formula, space group, case, theory, calculated bandgap [eV]
FeSiF6, P-1, -, HSE06, 4.33
K2PbCl2F2, I4/mmm, -, HSE06, 4.37
C8H6Cl4, P-1, on the lattice of C8H6Br4, PBE0, 5.17
Cs2InSe2I, I-4m2, -, HSE06, 2.29